Computed values

compound; space group; functional; energy above hull [meV/atom]; cohesive energy [eV/atom]; states at Fermi level [per eV per atom]; unenhanced Sommerfeld coefficient [mJ/(mol K²)]; density [g/cm³]
MnFeAlSi; I-4m2; r2SCAN meta-GGA; 52; 4.31; 0.32; 2.96; 5.58